{"compound": "Y4ScAl5", "space_group": "P4/mmm, No. 123", "method": "DFT (r2SCAN)", "ħω_p (intraband, unscreened) [eV]": 3.39, "minimum unscreened ħω_p over polarizations [eV]": 2.84, "lowest plasmon excitation energy [eV]": 13.84, "−ε1/ε2 at 633 nm": 0.07, "solar absorptance of an opaque sample [%]": 42, "daylight transmittance of a 10 nm film [%]": 17}
{"compound": "orthorhombic lanthanum disulfide", "system": "As_S, site 4c at 0.39 0.25 0.14, in the growth that favours it most", "method": "r2SCAN with HSE06 band edges", "remark": "further charges may be stable", "formation energy with the Fermi level at midgap [eV]": 0.88}